Simulation summary

We ran DFT-PBEsol on LiMgPdCu (P4/nmm, No. 129) and found that its volumetric mass density is 6.03 g/cm3 and its DOS at E<sub>F</sub> is 0.32 per eV per atom.
When Li<sub>2</sub>FeTcO<sub>6</sub> (R3, No. 146) is calculated with r2SCAN+U, the volumetric mass density is 4.48 g/cm3.
When SmAsS (Pnma, No. 62) is calculated with r2SCAN+rVV10, the volumetric mass density is 6.59 g/cm3, the ΔE vs. competing phases is -105 meV/atom and the DOS at E<sub>F</sub> is 0.01 per eV per atom.
When CrMnB<sub>2</sub> (Pmc2<sub>1</sub>, No. 26) is calculated with DFT-PBE, the volumetric mass density is 6.37 g/cm3, the ΔE vs. competing phases is 34 meV/atom, the atomisation energy per atom is 5.61 eV/atom and the DOS at E<sub>F</sub> is 0.63 per eV per atom.
We ran BEEF-vdW on Os<sub>2</sub>Pt<sub>2</sub>Ag (P-3m1, No. 164) and found that its volumetric mass density is 18.61 g/cm3 and its DOS at E<sub>F</sub> is 0.91 per eV per atom.
When La<sub>6</sub>AsTe<sub>2</sub> (P-62m, No. 189) is calculated with DFT-PBE, the volumetric mass density is 6.78 g/cm3, the ΔE vs. competing phases is 65 meV/atom, the atomisation energy per atom is 4.68 eV/atom and the DOS at E<sub>F</sub> is 1.10 per eV per atom.
When HfRe<sub>2</sub> (Fd-3m, No. 227) is calculated with DFT-r2SCAN, the volumetric mass density is 17.83 g/cm3, the ΔE vs. competing phases is 48 meV/atom, the atomisation energy per atom is 7.54 eV/atom and the DOS at E<sub>F</sub> is 0.95 per eV per atom.
When Ca<sub>2</sub>NbMoO<sub>6</sub> (P2<sub>1</sub>/c, No. 14) is calculated with DFT-r2SCAN, the volumetric mass density is 5.00 g/cm3, the ΔE vs. competing phases is 26 meV/atom and the atomisation energy per atom is 6.23 eV/atom.
When RhPd<sub>3</sub>Be<sub>4</sub> (Im-3m, No. 229) is calculated with DFT-r2SCAN, the volumetric mass density is 8.72 g/cm3, the atomisation energy per atom is 4.77 eV/atom and the DOS at E<sub>F</sub> is 0.132 per eV per atom.
We ran DFT-r2SCAN on TlAuS<sub>2</sub> (P4/mbm, No. 127) and found that its volumetric mass density is 7.67 g/cm3, its ΔE vs. competing phases is 12 meV/atom and its atomisation energy per atom is 3.10 eV/atom.
When Re<sub>3</sub>OsN (P-3m1, No. 164) is calculated with DFT-r2SCAN, the volumetric mass density is 20.13 g/cm3, the ΔE vs. competing phases is 27 meV/atom and the DOS at E<sub>F</sub> is 0.43 per eV per atom.
Experiment gives CdS (P63mc) a density of 4.83 g/cm³ (wurtzite) and a cohesive energy of 538 kJ/mol (heats of formation). We ran DFT-PBE on wurtzite CdS (P6<sub>3</sub>mc, No. 186) and found that its volumetric mass density is 4.61 g/cm3, its ΔE vs. competing phases is -379 meV/atom and its atomisation energy per atom is 2.56 eV/atom.
We ran DFT-r2SCAN on Ca<sub>2</sub>Ru<sub>3</sub>IrSi<sub>4</sub> (P4<sub>2</sub>/mcm, No. 132) and found that its volumetric mass density is 6.80 g/cm3, its ΔE vs. competing phases is 1 meV/atom, its atomisation energy per atom is 5.74 eV/atom and its DOS at E<sub>F</sub> is 0.48 per eV per atom.
We ran DFT-r2SCAN on UCuPN (P4/nmm, No. 129) and found that its volumetric mass density is 9.98 g/cm3, its ΔE vs. competing phases is -96 meV/atom, its atomisation energy per atom is 5.53 eV/atom and its DOS at E<sub>F</sub> is 0.31 per eV per atom.
We ran r2SCAN+rVV10 on Sc<sub>2</sub>CI<sub>2</sub> (P-3m1, No. 164) and found that its volumetric mass density is 5.11 g/cm3, its ΔE vs. competing phases is 24 meV/atom and its atomisation energy per atom is 4.91 eV/atom.
When Y<sub>3</sub>Co<sub>2</sub>Si<sub>7</sub> (Amm2, No. 38) is calculated with DFT-r2SCAN, the volumetric mass density is 4.86 g/cm3, the ΔE vs. competing phases is 40 meV/atom, the atomisation energy per atom is 5.17 eV/atom and the DOS at E<sub>F</sub> is 0.46 per eV per atom.